{"compound": "Sr6La2Al5Ta3O24", "space_group": "R-3m, no. 166", "method": "HSE06 hybrid DFT", "unit cell volume (hexagonal axes) [Å³]": 1385, "number of atoms in the cell": 120}
{"compound": "W2S3I2Br2", "space_group": "P1, no. 1", "method": "rev-vdW-DF2", "unit cell volume [Å³]": 525.2, "number of atoms in the cell": 18}
{"compound": "Ge3C2Si", "space_group": "P63/mmc", "method": "DFT (PBEsol)", "unit cell volume (12 atoms) [Å³]": 151.6}
{"compound": "Hf6InPb", "space_group": "P-6m2, no. 187", "method": "r2SCAN meta-GGA", "unit cell volume [Å³]": 174.2, "number of atoms in the cell": 8}
{"compound": "Ca2CdNSb", "space_group": "P4/mmm", "method": "DFT (PBEsol)", "unit cell volume [Å³]": 104.5, "number of atoms in the cell": 5, "volume per atom [Å³]": 20.90}
{"compound": "VCl", "space_group": "Fm-3m, no. 225", "method": "r2SCAN meta-GGA", "remark": "not the ground state", "unit cell volume [Å³]": 151.9, "number of formula units Z": 4}
{"compound": "Ti4Co3Cu", "space_group": "Pmmm, no. 47", "method": "DFT (PBEsol)", "unit cell volume (8 atoms) [Å³]": 103.6}
{"compound": "ZrMoSi2", "space_group": "Pmmm, no. 47", "method": "DFT (PBE)", "unit cell volume (Z = 1) [Å³]": 64.60}